Simulation summary

PaNa₃O₄ [Cmmm] by r2SCAN shifted to the HSE06 gap -> long-wavelength limit of the optical refractive index n_∞ 1.76, ε_inf 3.09, real part of the complex refractive index at 589 nm 1.78, optical anisotropy Δn in the long-wavelength limit 0.139, birefringence Δn at 589 nm 0.146, Abbe coefficient 44
half-Heusler SnAuHo by HSE06 -> ε_inf 18.3, index of refraction 4.27, linear birefringence 0.000, normal-incidence reflectivity from ε_∞ 0.385, electronic contribution to the polarizability 15.0 Å³ per formula unit
Ni₂Zr₆N [C2/m] by r2SCAN -> G-modulus 54.1 GPa, elastic modulus (E) 142 GPa, lateral contraction ratio ν 0.31, mass density 6.96 g/cm3, bulk modulus of elasticity 127 GPa, elastic anisotropy index Aᵁ 0.19
CoRhAs2 [Pmn21] by PBEsol+DMFT -> long-time d-shell moment in the paramagnet (maximum over sites) 0.219 μB, maximum instantaneous local moment of a d shell 1.405 μB, quasiparticle mass enhancement 1.308
ZnYF₆ [Fm3̄m] by r2SCAN -> real permittivity ε′ at 633 nm 0.70, imaginary permittivity ε″ at 633 nm 0.11
La2MgCoSn [P4/mmm] by r2SCAN -> bulk modulus 56 GPa
rhombohedral UCaO₄ by r2SCAN -> electron density-of-states effective mass 14 m_e, effective DOS N_c (T = 300 K) 1.3e+21 cm^-3, energy separation between the two lowest conduction bands 0.09 eV, hole effective mass 2.2 m_e, effective hole mass for density of states calculations 7.7 m_e, 300 K effective density of valence-band states N_V 5.3e+20 cm^-3
cubic BaF₂ [Fm3̄m], electrons by HSE06 + SOC -> thermoelectric power (TEP) at 600 K with doping of 1e+18 per cubic centimetre -494 μV K⁻¹, thermoelectric power (TEP) at 600 K with doping of 1e+19 per cubic centimetre -298 μV K⁻¹, thermoelectric power (TEP) at 600 K with doping of 1e+20 per cubic centimetre -125 μV K⁻¹, thermoelectric power (TEP) at 600 K with doping of 1e+21 per cubic centimetre -79 μV K⁻¹
NiZrAs [P6̄m2] by r2SCAN -> unscreened free-carrier plasma energy ħω_p 4.19 eV, lowest of the three principal unscreened plasma energies 4.02 eV, energy of the lowest plasmon mode 17.47 eV, fraction of incident sunlight absorbed by an opaque specimen 52 %, visible light transmittance of a 10 nm film 28 %, width of the energy range where the principal components of Re ε differ in sign 0.00 eV
Ti₂ZrHfS₈ [C2/m] by rVV10 -> lowest zone-center optical phonon frequency (negative if imaginary) -87.87 cm^-1
antiperovskite InHo₃N by r2SCAN -> minimum over directions of the phonon-limited resistivity ρ at 300 K (r2SCAN, with SOC correction if any) 24.15 μΩ·cm
SrGeS₂ [Pm] by r2SCAN -> average Sr vibrational frequency ω_av 116 cm^-1, average Ge vibrational frequency ω_av 141 cm^-1, average S vibrational frequency ω_av 210 cm^-1
PdAgO₂ [C2/m] by r2SCAN -> Pugh's ratio B/G 2.92, longitudinal speed of sound 3.96 km/s, shear-wave speed c_s 1.92 km/s, average elastic wave velocity v_m 2.16 km/s, Debye temp. 269 K, lower limit of lattice thermal conductivity 0.76 W/m·K
Cd₂HgMgSe₄ [I4̄2m], for T = 300 K by r2SCAN+rVV10 -> phononic part of the thermal conductivity 1.4 W/m·K, κ_lat without phonon-isotope scattering 1.4 W/m·K, κ_ph with boundary scattering for 100 nm grains 0.89 W/m·K, lattice thermal diffusivity 0.96 mm²/s, ρc_v 1.42 MJ/(m³ K), heat-capacity-weighted anharmonic phonon linewidth as a percentage of frequency 3.6
Li₂CsSb [Pmmn], Sn_Sb, sublattice concentration 1/8 by HSE06 -> computed widest DOS gap near the Fermi level E_F 0.567 eV, computed energy gap between occupied and unoccupied states 0.421 eV, total spin moment per cell 1 μB, maximum atom-resolved spin moment 0.249 μB
Pb₄Sb₂Te [R3̄m] by r2SCAN -> cell volume per atom 34 A^3/atom
NiCaAs₂O₇ [P2₁/c] by r2SCAN+U -> ΔH_f -1.9 eV atom⁻¹
Nb₈O₅₆P₁₅ [P1] by r2SCAN -> elastic stiffness C44 45.6 GPa, elastic stiffness C55 45.3 GPa, elastic stiffness C66 39.0 GPa, elastic stiffness C14 -8.3 GPa, elastic stiffness C15 1.7 GPa, elastic stiffness C16 -8.7 GPa
NiZr₂Ge₂(101̄) surface [C2/m], nonmagnetic calculation by LDA -> surface energy per unit area 2.2 J/m²
Cs₂HOCl [P2₁/m] by HSE06+BSE -> lowest direct exciton binding energy 1.191 eV, E_X (lowest bright state) 4.110 eV, real part of the complex refractive index at 589 nm with excitonic effects 1.734
Sc3NiZn2 [P4/mmm] by r2SCAN -> computed band gap E_g 0.0 eV
AgScCr2O8 [I-4m2] by r2SCAN -> largest ω_LO among the polar modes 967 cm^-1
TiZnGe [P-6m2] by LDA -> lowest zone-center optical phonon frequency (negative if imaginary) 73.86 cm^-1
ThO₂ [Fm3̄m] by PBEsol -> a 5.557 Å [expt.: a = 5.59 Å (cubic)]